Calculated properties

## elemental silicon-I, Mn interstitial (Mn_i)
r²SCAN with HSE06 band edges results
zero phonon line (hole capture at charge 0): 0.75 eV
relaxation energy (hole capture at charge 0): 0.08 eV
emission peak if radiative (hole capture at charge 0): 0.68 eV
emission width at 300 K (hole capture at charge 0): 0.15 eV

## Cd7Te8Zn (space group F-43m, No. 216), Te antisite on the Cd site (Te_Cd), site 4a at 0 0 0
r²SCAN+rVV10 with HSE06 band edges results
remark: further charges may be stable
zero phonon line (electron capture at charge +1): 1.04 eV
relaxation energy (electron capture at charge +1): 0.32 eV
mean phonon energy (electron capture at charge +1): 14 meV
lower bound on the Huang Rhys factor (electron capture at charge +1): 22.4
classical barrier to nonradiative capture (electron capture at charge +1): 0.40 eV
emission peak if radiative (electron capture at charge +1): 0.72 eV

## molybdenum dinitride (space group P6_3/mmc, No. 194), N-site O (O_N)
r²SCAN with HSE06 band edges results
zero phonon line (hole capture at charge 0): 0.79 eV
relaxation energy (hole capture at charge 0): 0.49 eV
mean phonon energy (hole capture at charge 0): 39 meV
lower bound on the Huang Rhys factor (hole capture at charge 0): 12.4
classical barrier to nonradiative capture (hole capture at charge 0): 0.05 eV

## GePdS3 (space group C2/m, No. 12), Ge antisite on the Pd site (Ge_Pd)
r²SCAN+rVV10 with HSE06 band edges results
remark: further charges may be stable
zero phonon line (electron capture at charge +1): 1.37 eV
relaxation energy (electron capture at charge +1): 0.16 eV
mean phonon energy (electron capture at charge +1): 29 meV
lower bound on the Huang Rhys factor (electron capture at charge +1): 5.5
classical barrier to nonradiative capture (electron capture at charge +1): 2.25 eV
emission peak if radiative (electron capture at charge +1): 1.20 eV

## RbH2PO2 (space group Pnma), H vacancy, site 4c at -0.02 0.25 0.55
r²SCAN with HSE06 band edges results
remark: From another starting structure this defect rearranged the whole cell, so a lower form exists, its energies are upper limits, and its levels may be wrong
zero phonon line (hole capture at charge -1): 4.35 eV
relaxation energy (hole capture at charge -1): 1.27 eV
mean phonon energy (hole capture at charge -1): 88 meV
classical barrier to nonradiative capture (hole capture at charge -1): 1.87 eV
emission peak if radiative (hole capture at charge -1): 3.08 eV
emission width at 300 K (hole capture at charge -1): 0.81 eV

## strontium metagermanate (space group P-1, No. 2), O self-interstitial (O_i)
r²SCAN with HSE06 band edges results
zero phonon line (electron capture at charge -1): 2.97 eV
relaxation energy (electron capture at charge -1): 1.56 eV
mean phonon energy (electron capture at charge -1): 56 meV
lower bound on the Huang Rhys factor (electron capture at charge -1): 27.9
classical barrier to nonradiative capture (electron capture at charge -1): 0.32 eV
emission peak if radiative (electron capture at charge -1): 1.41 eV

## YVO4 (space group I41/amd), Zr on Y's site
r²SCAN with HSE06 band edges results
remark: further charges may be stable
zero phonon line (hole capture at charge 0): 3.63 eV
relaxation energy (hole capture at charge 0): 1.01 eV
mean phonon energy (hole capture at charge 0): 76 meV
lower bound on the Huang Rhys factor (hole capture at charge 0): 13.3
classical barrier to nonradiative capture (hole capture at charge 0): 1.69 eV
emission peak if radiative (hole capture at charge 0): 2.62 eV

## As4In2MgSn (space group I-42m, No. 121), Mg-site vacancy (V_Mg)
r²SCAN+rVV10 with HSE06 band edges results
remark: further charges may be stable
zero phonon line (hole capture at charge +1): 0.46 eV
relaxation energy (hole capture at charge +1): 0.40 eV
mean phonon energy (hole capture at charge +1): 8 meV
lower bound on the Huang Rhys factor (hole capture at charge +1): 47.8
classical barrier to nonradiative capture (hole capture at charge +1): 0.00 eV

## B3Ca4KO9 (space group Ama2, No. 40), K-site Ba (Ba_K)
r²SCAN with HSE06 band edges results
zero phonon line (hole capture at charge 0): 5.56 eV
relaxation energy (hole capture at charge 0): 0.97 eV
mean phonon energy (hole capture at charge 0): 69 meV
lower bound on the Huang Rhys factor (hole capture at charge 0): 14.0
classical barrier to nonradiative capture (hole capture at charge 0): 5.42 eV
emission peak if radiative (hole capture at charge 0): 4.59 eV

## CdGa4Sb4Se (space group R3m, No. 160), Sb-site vacancy (V_Sb), site 3a at 0 0 0.95
r²SCAN+rVV10 with HSE06 band edges results
remark: further charges may be stable
zero phonon line (electron capture at charge 0): 0.61 eV
relaxation energy (electron capture at charge 0): 0.22 eV
mean phonon energy (electron capture at charge 0): 17 meV
lower bound on the Huang Rhys factor (electron capture at charge 0): 12.6
classical barrier to nonradiative capture (electron capture at charge 0): 0.18 eV
emission peak if radiative (electron capture at charge 0): 0.40 eV

## Sr2(CN2)Cl2 (space group C2/m), Cl vacancy
r²SCAN with HSE06 band edges results
zero phonon line (hole capture at charge 0): 3.68 eV
relaxation energy (hole capture at charge 0): 1.04 eV
mean phonon energy (hole capture at charge 0): 28 meV
lower bound on the Huang Rhys factor (hole capture at charge 0): 37.6
classical barrier to nonradiative capture (hole capture at charge 0): 1.68 eV
emission peak if radiative (hole capture at charge 0): 2.65 eV

## AgAsBa (space group P6_3/mmc, No. 194), As-site O (O_As)
r²SCAN+rVV10 with HSE06 band edges results
zero phonon line (electron capture at charge +1): 0.41 eV
relaxation energy (electron capture at charge +1): 0.26 eV
mean phonon energy (electron capture at charge +1): 14 meV
lower bound on the Huang Rhys factor (electron capture at charge +1): 19.2
classical barrier to nonradiative capture (electron capture at charge +1): 0.02 eV

## Br9Rb3Sb2 (space group P2_1/c, No. 14), Br-site vacancy (V_Br), site 4e at 0.18 0.7 0.61
r²SCAN+rVV10 with HSE06 band edges results
zero phonon line (electron capture at charge +1): 1.39 eV
classical barrier to nonradiative capture (electron capture at charge +1): 0.05 eV

## beta-trisilicon tetranitride, N-site O (O_N), site 2c at 1/3 2/3 0.25
r²SCAN with HSE06 band edges results
zero phonon line (hole capture at charge -1): 3.87 eV
relaxation energy (hole capture at charge -1): 1.07 eV
mean phonon energy (hole capture at charge -1): 75 meV
lower bound on the Huang Rhys factor (hole capture at charge -1): 14.2
classical barrier to nonradiative capture (hole capture at charge -1): 1.84 eV
emission peak if radiative (hole capture at charge -1): 2.80 eV

## GeS2 (space group I-42d), interstitial H
r²SCAN with HSE06 band edges results
zero phonon line (hole capture at charge -1): 2.00 eV
relaxation energy (hole capture at charge -1): 0.63 eV
mean phonon energy (hole capture at charge -1): 39 meV
lower bound on the Huang Rhys factor (hole capture at charge -1): 16.2
classical barrier to nonradiative capture (hole capture at charge -1): 0.74 eV
emission peak if radiative (hole capture at charge -1): 1.37 eV

## AlBCaO4 (space group Ccc2, No. 37), Ca-site Ce (Ce_Ca)
r²SCAN with HSE06 band edges results
remark: further charges may be stable
zero phonon line (electron capture at charge +2): 4.55 eV
relaxation energy (electron capture at charge +2): 1.13 eV
mean phonon energy (electron capture at charge +2): 85 meV
lower bound on the Huang Rhys factor (electron capture at charge +2): 13.4
classical barrier to nonradiative capture (electron capture at charge +2): 2.58 eV
emission peak if radiative (electron capture at charge +2): 3.42 eV

## yttrium oxide fluoride (space group P2_1/c, No. 14), O self-interstitial (O_i)
r²SCAN with HSE06 band edges results
zero phonon line (electron capture at charge 0): 4.28 eV
relaxation energy (electron capture at charge 0): 4.55 eV

## BaF2O7Si2Y2 (space group P-1, No. 2), Y-site Zr (Zr_Y), site 2i at 0.17 0.2 0.62
r²SCAN with HSE06 band edges results
zero phonon line (hole capture at charge 0): 5.12 eV
relaxation energy (hole capture at charge 0): 1.23 eV
mean phonon energy (hole capture at charge 0): 73 meV
lower bound on the Huang Rhys factor (hole capture at charge 0): 16.7
classical barrier to nonradiative capture (hole capture at charge 0): 3.10 eV
emission peak if radiative (hole capture at charge 0): 3.89 eV

## C (space group Fd-3m), interstitial H
HSE results
zero phonon line (electron capture at charge +1): 3.66 eV
relaxation energy (electron capture at charge +1): 2.09 eV
mean phonon energy (electron capture at charge +1): 103 meV
lower bound on the Huang Rhys factor (electron capture at charge +1): 20.2
classical barrier to nonradiative capture (electron capture at charge +1): 0.29 eV
emission peak if radiative (electron capture at charge +1): 1.57 eV

## orthorhombic tin(II) selenide (space group Pnma, No. 62), Se antisite on the Sn site (Se_Sn)
r²SCAN+rVV10 with HSE06 band edges results
remark: further charges may be stable
zero phonon line (hole capture at charge -2): 0.56 eV
relaxation energy (hole capture at charge -2): 0.12 eV
emission peak if radiative (hole capture at charge -2): 0.44 eV
emission width at 300 K (hole capture at charge -2): 0.18 eV

## P2PtS6 (space group C2, No. 5), S-site Br (Br_S), site 4c at 0.24 -0.0 0.76
r²SCAN+rVV10 with HSE06 band edges results
zero phonon line (hole capture at charge 0): 0.96 eV
relaxation energy (hole capture at charge 0): 0.30 eV
mean phonon energy (hole capture at charge 0): 26 meV
lower bound on the Huang Rhys factor (hole capture at charge 0): 11.6
classical barrier to nonradiative capture (hole capture at charge 0): 0.36 eV
emission peak if radiative (hole capture at charge 0): 0.66 eV

## scandium trifluoride (space group Pm-3m, No. 221), Sc-site Hf (Hf_Sc)
r²SCAN with HSE06 band edges results
remark: further charges may be stable
zero phonon line (hole capture at charge 0): 7.48 eV
relaxation energy (hole capture at charge 0): 1.46 eV
mean phonon energy (hole capture at charge 0): 79 meV
lower bound on the Huang Rhys factor (hole capture at charge 0): 18.7
classical barrier to nonradiative capture (hole capture at charge 0): 6.17 eV
emission peak if radiative (hole capture at charge 0): 6.01 eV

## GeK4Se4 (space group P-43n, No. 218), Se-site As (As_Se), site 24i at 0.1 0.35 0.61
r²SCAN+rVV10 with HSE06 band edges results
zero phonon line (hole capture at charge -1): 1.95 eV
relaxation energy (hole capture at charge -1): 0.47 eV
mean phonon energy (hole capture at charge -1): 24 meV
lower bound on the Huang Rhys factor (hole capture at charge -1): 20.0
classical barrier to nonradiative capture (hole capture at charge -1): 1.15 eV
emission peak if radiative (hole capture at charge -1): 1.48 eV

## thulium oxide iodide (space group P4/nmm, No. 129), O self-interstitial (O_i)
r²SCAN+rVV10 with HSE06 band edges results
remark: further charges may be stable
zero phonon line (electron capture at charge -1): 1.37 eV
relaxation energy (electron capture at charge -1): 1.03 eV
mean phonon energy (electron capture at charge -1): 44 meV
classical barrier to nonradiative capture (electron capture at charge -1): 0.03 eV